When the Lu 4d core level of lutetium silver silicide LuAgSi in #189 (reference: lutetium, in space group 194) is calculated with r2SCAN, the binding energy shift is 0.42 eV, the initial state part of the shift is 0.16 eV and the screening part of the shift is 0.26 eV.